At the HSE06 level, Lu₆IrO₁₂ (space group R3̄) shows an electronic permittivity of 4.86, a refractive index of 2.21, a birefringence of 0.062, a reflectance below the gap of 0.141 and an electronic polarisability of 32.5 Å³ per formula unit. At the HSE06 level, K₂CuBr₃ (space group Pnma) shows an electronic permittivity of 2.99, a refractive index of 1.73, a birefringence of 0.045, a reflectance below the gap of 0.071 and an electronic polarisability of 16.5 Å³ per formula unit. According to r2SCAN and r2SCAN+rVV10, MgZnSe₂ (space group Pnma) has an electronic permittivity of 4.46, an ionic permittivity of 2.44, a refractive index of 2.11, a birefringence of 0.150, a reflectance below the gap of 0.128 and an electronic polarisability of 14.4 Å³ per formula unit. According to HSE06, Lu₃TaO₇ (space group P1̄) has an electronic permittivity of 4.05, a refractive index of 2.01, a birefringence of 0.061, a reflectance below the gap of 0.113 and an electronic polarisability of 16.8 Å³ per formula unit. At the HSE06 level, ZrOSCl₆ (space group P2₁/c) shows an electronic permittivity of 2.85, a refractive index of 1.69, a birefringence of 0.096, a reflectance below the gap of 0.066 and an electronic polarisability of 22.7 Å³ per formula unit. According to r2SCAN, Bi₂Sb₂Te₃Se₃ (space group R3m) has an electronic permittivity of 22.43. At the HSE06 level, PbZrS₃ (space group Pnma) shows an electronic permittivity of 7.43, a refractive index of 2.73, a birefringence of 0.261, a reflectance below the gap of 0.215 and an electronic polarisability of 20.0 Å³ per formula unit. According to r2SCAN, tetragonal YTaO₄ (space group I4₁/a) has an electronic permittivity of 4.23, an ionic permittivity of 14.8, a refractive index of 2.06, a birefringence of 0.048, a reflectance below the gap of 0.119 and an electronic polarisability of 9.16 Å³ per formula unit. According to r2SCAN, BaIr₄S₈ (space group C2/m) has an electronic permittivity of 11.8, an ionic permittivity of 6.27, a refractive index of 3.43, a birefringence of 0.230, a reflectance below the gap of 0.301 and an electronic polarisability of 44.9 Å³ per formula unit. At the r2SCAN level, K₃BeF₅ (space group I4/mcm) shows an electronic permittivity of 1.95, an ionic permittivity of 4.29, a refractive index of 1.40, a birefringence of 0.001, a reflectance below the gap of 0.027 and an electronic polarisability of 7.72 Å³ per formula unit. According to HSE06, WO₃N₂H₄ (space group P3₂21) has an electronic permittivity of 3.46, a refractive index of 1.86, a birefringence of 0.132, a reflectance below the gap of 0.091 and an electronic polarisability of 9.44 Å³ per formula unit. At the HSE06 level, Ba3LaInO6 (space group R-3c) shows an electronic permittivity of 3.89, a refractive index of 1.97, a birefringence of 0.064, a reflectance below the gap of 0.107 and an electronic polarisability of 22.9 Å³ per formula unit. According to r2SCAN, SrPt₄As₆ (space group C2/c) has an electronic permittivity of 20.5, an ionic permittivity of 5.21, a refractive index of 4.52, a birefringence of 0.256, a reflectance below the gap of 0.407 and an electronic polarisability of 45.0 Å³ per formula unit. According to r2SCANh, Cd₂Zn₂TeSe₃ (space group C2) has an electronic permittivity of 6.44, a lowest optical vibration at Γ of 50 cm⁻¹ and a highest vibration at Γ, with the longitudinal shift of 231 cm⁻¹. At the HSE06 level, Th(HSO₄)₂(SO₄) (space group P1̄) shows an electronic permittivity of 2.59, a refractive index of 1.61, a birefringence of 0.056, a reflectance below the gap of 0.054 and an electronic polarisability of 18.8 Å³ per formula unit. According to HSE06, Na₂Ti₄O₉ (space group C2/m) has an electronic permittivity of 3.87, a refractive index of 1.97, a birefringence of 0.245, a reflectance below the gap of 0.106 and an electronic polarisability of 21.5 Å³ per formula unit.